First-principles data

| crystal | space group | functional | result |
|---|---|---|---|
| V6NO | R-3, No. 148 | PET-OMat-S (machine-learned potential) | volume of the conventional unit cell (hexagonal axes, 24 atoms) 320.7 Å³ |
| YBi5Sc2O12 | P1, No. 1 | r2SCAN | unit-cell volume (Z = 1) 312.5 Å³; volume per atom 15.62 Å³ |
| FeVO4 | Cc, No. 9 | r2SCAN+U | conventional cell volume (Z = 4) 250.8 Å³ |
| Mn3Sn | Pmmn, No. 59 | r2SCAN+rVV10 | unit cell volume 127.5 Å³; number of atoms in the cell 8 |
| CoPdNi4 | P3m1 | SevenNet-0 (machine-learned potential) | cell volume V 70.49 Å³; number of atoms in the cell 6 |
| Ba4Si2N4Br2ICl | P1 | r2SCAN | unit cell volume 398.1 Å³; number of formula units Z 1; volume per atom 28.43 Å³ |
| La4As3 | I-43d, No. 220 | r2SCAN | unit-cell volume (Z = 4) 785.1 Å³; volume per atom 28.04 Å³ |
| RuSbTe4 | P1, No. 1 | r2SCAN+rVV10 | unit cell volume 2050 Å³; number of formula units Z 12; volume per atom 28.47 Å³ |
| In5As3SO2 | Pmm2 | r2SCAN+rVV10 | conventional cell volume (11 atoms) 283.5 Å³ |
| BiSb3Ge2O10 | P1, No. 1 | PBEsol | unit-cell volume (16 atoms) 229.4 Å³ |
| Ti5NiBi2 | I4/mcm, No. 140 | LDA | unit cell volume 545.0 Å³; number of atoms in the cell 32; volume per atom 17.03 Å³ |
| Mg2Pb3S4Se | Imm2, No. 44 | LDA | conventional cell volume (20 atoms) 452.9 Å³ |
| In2GaAlSb4 | I-4 | rev-vdW-DF2 | cell volume 531.0 Å³; number of formula units Z 2 |
| Ra3W2O9 | P6_3/mmc, No. 194 | r2SCAN | volume of the conventional unit cell 441.0 Å³; number of formula units Z 2 |
| Cr3AlB6O15 | R3, No. 146 | PBE+U | cell volume V (hexagonal axes) 821.2 Å³; number of formula units Z 3; volume per atom 10.95 Å³ |
| TcRhSi2 | P21 | r2SCAN | unit cell volume 106.2 Å³; number of formula units Z 2 |
| Sc2GaN3 | P4/mmm, No. 123 | PBEsol | volume of the conventional unit cell (Z = 2) 128.0 Å³; volume per atom 10.67 Å³ |
| MgCd2Hg2Te5 | C2/m | PBEsol | unit cell volume 540.6 Å³; number of formula units Z 2; volume per atom 27.03 Å³ |
| L21 Co2FeSi | - | r2SCAN | unit cell volume 175.7 Å³; number of atoms in the cell 16 |
| BaBiS2F | P4/nmm, No. 129 | PBEsol | unit cell volume (Z = 2) 240.6 Å³ |
| NaAlGe | P4/nmm, No. 129 | r2SCAN | unit cell volume 126.4 Å³; number of formula units Z 2 |
| Sr2PtAuIn12 | I4/mmm, No. 139 | AM05 | cell volume (32 atoms) 829.3 Å³ |
| CrVTe4 | P2/m, No. 10 | vdW-DF-cx | unit cell volume (6 atoms) 153.8 Å³ |
| ordered Mg0.2Cd0.2Zn0.6Se | R3m, No. 160 | r2SCAN | unit cell volume (hexagonal axes) 737.4 Å³; number of atoms in the cell 30; volume per atom 24.58 Å³ |